DFT results

formula  space group  case  functional  remark  result
trigonal bismuth magnesium oxide Bi2Mg4O9  No. 165  oxygen-site vacancy (V_O), on the 12g position, fractional coordinates 0.03, 0.37, 0.92  r2SCAN with HSE06 band edges  further charges may be stable  transition level ε(+/2+) measured from the VBM 1.17 eV; transition level ε(+/2+) measured down from the CBM 1.68 eV; transition level ε(0/+) measured from the VBM 1.76 eV; transition level ε(0/+) measured down from the CBM 1.09 eV
orthorhombic Al5P3Se3  No. 25  mobile electrons  r2SCAN with spin–orbit coupling  -  Seebeck coefficient α for a doping density of 1e+18/cm³ at 900 K -593 μV/K; Seebeck coefficient α for a doping density of 1e+19/cm³ at 900 K -398 μV/K; Seebeck coefficient α for a doping density of 1e+20/cm³ at 900 K -217 μV/K; Seebeck coefficient α for a doping density of 1e+21/cm³ at 900 K -81 μV/K
tetragonal Hf-Ni-Al compound HfNi2Al5  No. 139  biaxially strained by -1.5% in the (001) plane  LDA (VWN)  -  average DOS within approximately ±0.2 eV of the Fermi level 0.283 states/eV per atom
tetragonal Gd-Sn-Al compound GdSnAl3  No. 107  fixed GdGaAl3 cell  PBEsol  -  lowest zone-centre optic mode frequency (negative when imaginary) 77.79 cm-1
TlPt2Se3  P-3m1  holes  r2SCAN with spin–orbit coupling  The undoped crystal's own electrons and holes change the coefficient by 10 μV/K or more up to 10¹⁸ per cm³ at 600 K and up to 10¹⁹ at 900 K, and the second set's often at heavier doping and lower temperature too. Those values hang on the gap, and on giving electrons and holes the same relaxation time. r2SCAN usually makes a gap too narrow. HSE06 gives these bands a gap of 0.92 eV  peak τ-scaled power factor σS²/τ at 300 K 17 ×10¹⁰ W/(m K² s); peak τ-scaled power factor σS²/τ at 600 K 43 ×10¹⁰ W/(m K² s); peak τ-scaled power factor σS²/τ at 900 K 54 ×10¹⁰ W/(m K² s)
hexagonal Zr-Rh-Pd-Zn compound Zr3RhPd2Zn3  No. 189  -  r2SCAN  -  imaginary part of the dielectric constant due to interband transitions at 3 eV 17; imaginary part of the dielectric constant due to interband transitions at 5 eV 8.2
tetragonal cadmium zinc tin antimonide CdZnSn2Sb4  No. 82  -  r2SCAN+rVV10  -  E above hull 4 meV per atom; cohesion energy 2.70 eV per atom; ρ 5.73 g/cm³; energy of formation including the spin-orbit interaction -0.064 eV per atom
monoclinic Ag-Zn-Ga compound AgZn8Ga2  No. 12  -  r2SCAN  -  4d orbital population per Ag atom (occupied states) 9.8; E_F-referenced center of mass of the occupied Ag 4d partial DOS -5.78 eV; 3d orbital population per Zn atom (occupied states) 10; E_F-referenced center of mass of the occupied Zn 3d partial DOS -7.93 eV; 4s orbital population per Ga atom (occupied states) 1.6; E_F-referenced center of mass of the occupied Ga 4s partial DOS -6.76 eV
CrTiF8  I4/mcm  -  r2SCAN+U+rVV10  -  net magnetization 0.00 μ_B/atom
TlInS  Cmcm  -2.4% biaxial strain in the (001) plane  MVS  -  average DOS within approximately ±0.2 eV of the Fermi level 0.141 states/eV per atom
Ce2CoTiS5  Cmc21  -  r2SCAN  -  main component V_zz of the EFG tensor at Co 7.29 ×10²¹ V/m²; electric field gradient asymmetry η at the cobalt nucleus 0.23; absolute value of the nuclear quadrupole coupling constant of cobalt 74.0 MHz; highest nuclear quadrupole resonance frequency of cobalt 15.8 MHz; main component V_zz of the EFG tensor at Ti -1.29 ×10²¹ V/m²; electric field gradient asymmetry η at the titanium nucleus 0.81
hexagonal Mg-Pd-Ga-Al compound Mg4Pd2GaAl  No. 187  -  r2SCAN  -  modulus of rigidity (G) 44.8 GPa; E-modulus 113 GPa; Poisson's ratio ν 0.27; ρ 4.69 g/cm³; inverse volume compressibility 77.9 GPa; elastic anisotropy index Aᵁ 0.15
rhombohedral TlY(BO3)2  No. 148  oxygen-site vacancy (V_O)  r2SCAN, against HSE06's band edges  -  donor transition level below the conduction band minimum 1.67 eV; deepest defect transition level, from the nearer of the VBM and CBM 1.67 eV
monoclinic Zr-Pd-Zn compound Zr2Pd2Zn3  No. 12  -  r2SCAN  -  lightness in the CIE L*a*b* color space 78; CIELAB a* (+ red, − green) 0.00; b* (CIELAB color) 3; CIELAB chroma C* 3
orthorhombic NbO2F (niobium dioxyfluoride)  No. 74  -  HSE06  -  V/N 15.0 Å^3/atom
orthorhombic Mg-Ni-Pd compound Mg6NiPd5  No. 65  -  r2SCAN  -  intraband plasma frequency 6.36 eV; rms band velocity at the Fermi level 8.45 ×10⁵ m/s; electrical resistivity times electron MFP 11.8 ×10⁻¹⁶ Ω m²; lowest free-carrier plasma energy 5.66 eV; maximum Drude plasma frequency 7.48 eV; ρλ product along the best axis 9.21 ×10⁻¹⁶ Ω m²